DFT results

Calculations on a film of La(001) on Ta$_2$C(01$\bar{1}$1) with r2SCAN+rVV10 yield an ideal work of separation of 2.55 J m-2, a W$_{ad}$ (capped at 2γ_metal) of 1.68 J m-2, a contact angle θ of 0 deg and an interfacial distance of 2.57 Å.